Mg5In2Ga2 in Cmce, orthorhombic / r²SCAN / mean atoms-in-molecules (AIM) charge on Mg: 1.45 e / mean atoms-in-molecules (AIM) charge on In: -1.36 e / mean atoms-in-molecules (AIM) charge on Ga: -2.28 e
Cs2SnS14 in P2_1/c, monoclinic / r2SCAN+rVV10 / normalized first moment of the occupied S 3p projected density of states about the VBM: -3.37 eV